DFT results

tetragonal Cr5Ge3 (I4/mcm); DFT-r2SCAN; magnetic moment 0.00 μB/formula unit
half-Heusler ErPdBi; DFT-HSE06 (remark: other calculations of this phase find no net moment); magnetic moment per formula unit 3.00 μB
hexagonal ScMnBe4 (P6_3mc); DFT-r2SCAN; net magnetic moment 0.00 μB per formula unit
Ni4Ag5 (I4/mmm); DFT-PBEsol (remark: another spin order may be lower); total magnetic moment 1.49 μB/formula unit
hexagonal MnNb3Se6 (P6_322); DFT-r2SCAN; total magnetic moment per formula unit 4.35 μB
triclinic Sr5Ni3O12 (P-1); r2SCAN+U (remark: the magnetic order is undecided); net magnetic moment 0.00 μB/formula unit
orthorhombic In7Si2 (Cmce); DFT-r2SCAN; total spin moment per formula unit 0.00 μB
monoclinic Mn7S2Cl10 (C2/m); r2SCAN+U; magnetic moment 0.00 μB/formula unit
monoclinic Sc4SeS5 (C2/m); r2SCAN+rVV10; net magnetic moment 0.00 μB per formula unit
MnInAl2 (I4/mmm); DFT-PBEsol (remark: other calculations of this phase find no net moment); magnetic moment per formula unit 1.92 μB
MnPd2Bi (Fm-3m); r2SCAN+rVV10; total magnetic moment 4.51 μB/formula unit
tetragonal MnN (I4/mmm); TM; magnetic moment 0.00 μB per formula unit
rhombohedral HgGa4As4S (R3m); DFT-HSE06; magnetic moment 0.00 μB/formula unit
hexagonal UCuGe (P-6m2); DFT-r2SCAN; M_tot per f.u. 2.97 μB
trigonal TiMoReS6 (P3m1); rVV10; total magnetic moment 0.23 μB per formula unit
hexagonal WMn2 (P6_3/mmc); DFT-r2SCAN; net magnetic moment 0.00 μB per formula unit